Simulation summary

Formula	Space group	Method	Result
ZrRhPtIn	I-4m2	r²SCAN	imaginary part of the dielectric constant due to interband transitions at 0.5 eV 47; imaginary part of the dielectric constant due to interband transitions at 0.75 eV 33; imaginary part of the dielectric constant due to interband transitions at 1 eV 27; imaginary part of the dielectric constant due to interband transitions at 1.25 eV 23; imaginary part of the dielectric constant due to interband transitions at 1.5 eV 22; imaginary part of the dielectric constant due to interband transitions at 2 eV 26
tetragonal AuGa3La2Pd4	P-4m2, tetragonal	r²SCAN	imaginary part of the dielectric constant due to interband transitions at 0.5 eV 114; imaginary part of the dielectric constant due to interband transitions at 0.75 eV 52; imaginary part of the dielectric constant due to interband transitions at 1 eV 33; imaginary part of the dielectric constant due to interband transitions at 1.25 eV 22; imaginary part of the dielectric constant due to interband transitions at 1.5 eV 15; imaginary part of the dielectric constant due to interband transitions at 2 eV 11
ScGaSi	Cmcm	r²SCAN	imaginary part of the dielectric constant due to interband transitions at 3 eV 16; imaginary part of the dielectric constant due to interband transitions at 5 eV 11
La2PtSe	P63/mmc	r2SCAN+rVV10	imaginary part of the dielectric constant due to interband transitions at 0.5 eV 81; imaginary part of the dielectric constant due to interband transitions at 0.75 eV 28; imaginary part of the dielectric constant due to interband transitions at 1 eV 14; imaginary part of the dielectric constant due to interband transitions at 1.25 eV 12; imaginary part of the dielectric constant due to interband transitions at 1.5 eV 11; imaginary part of the dielectric constant due to interband transitions at 2 eV 6.1
monoclinic NbPtTa3	P2_1/m, monoclinic	r²SCAN	imaginary part of the dielectric constant due to interband transitions at 0.5 eV 130; imaginary part of the dielectric constant due to interband transitions at 0.75 eV 86; imaginary part of the dielectric constant due to interband transitions at 1 eV 54; imaginary part of the dielectric constant due to interband transitions at 1.25 eV 41; imaginary part of the dielectric constant due to interband transitions at 1.5 eV 33; imaginary part of the dielectric constant due to interband transitions at 2 eV 26
perovskite CaH3Pd	Pm-3m, cubic	r²SCAN	imaginary part of the dielectric constant due to interband transitions at 3 eV 3.9; imaginary part of the dielectric constant due to interband transitions at 5 eV 5.2
LaRh6Ge4	P-6m2	r²SCAN	imaginary part of the dielectric constant due to interband transitions at 3 eV 15; imaginary part of the dielectric constant due to interband transitions at 5 eV 9.4
tetragonal O2Ta	I4_1/amd, tetragonal	r²SCAN	imaginary part of the dielectric constant due to interband transitions at 0.5 eV 3.3; imaginary part of the dielectric constant due to interband transitions at 0.75 eV 1.1; imaginary part of the dielectric constant due to interband transitions at 1 eV 0.56; imaginary part of the dielectric constant due to interband transitions at 1.25 eV 0.35; imaginary part of the dielectric constant due to interband transitions at 1.5 eV 0.30; imaginary part of the dielectric constant due to interband transitions at 2 eV 1.5
tetragonal CaHfRh	P4/nmm, tetragonal	r²SCAN	imaginary part of the dielectric constant due to interband transitions at 3 eV 11; imaginary part of the dielectric constant due to interband transitions at 5 eV 7.1
La5Pd5Zn2	C2/m	r²SCAN	imaginary part of the dielectric constant due to interband transitions at 0.5 eV 84; imaginary part of the dielectric constant due to interband transitions at 0.75 eV 54; imaginary part of the dielectric constant due to interband transitions at 1 eV 34; imaginary part of the dielectric constant due to interband transitions at 1.25 eV 27; imaginary part of the dielectric constant due to interband transitions at 1.5 eV 21; imaginary part of the dielectric constant due to interband transitions at 2 eV 14
ScCoAl4	Cmcm	r²SCAN	imaginary part of the dielectric constant due to interband transitions at 0.5 eV 48; imaginary part of the dielectric constant due to interband transitions at 0.75 eV 46; imaginary part of the dielectric constant due to interband transitions at 1 eV 37; imaginary part of the dielectric constant due to interband transitions at 1.25 eV 31; imaginary part of the dielectric constant due to interband transitions at 1.5 eV 29; imaginary part of the dielectric constant due to interband transitions at 2 eV 25
hexagonal Al3RuSi2Zr3	P-62m, hexagonal	r²SCAN	imaginary part of the dielectric constant due to interband transitions at 3 eV 21; imaginary part of the dielectric constant due to interband transitions at 5 eV 10